First-principles data

compound & symmetry & case & theory & 0–0 transition energy for hole capture starting from charge state -1 [eV] & lattice relaxation energy for hole capture by the -1 charge state [eV] & ⟨ħω⟩ (h⁺ capture, initial q = -1) [meV] & ΔEb (classical, nonradiative hole capture, q = -1) [eV] & vertical emission energy for radiative hole capture by the -1 state [eV] & 300 K emission peak width (FWHM) for capture of a VBM hole by the -1 charge state [eV] \\
\hline
alpha-quartz silica & P3₂21, no. 154 & F_O & r²SCAN with HSE06 band edges & 5.01 & 2.75 & 62 & 0.47 & 2.26 & 1.06 \\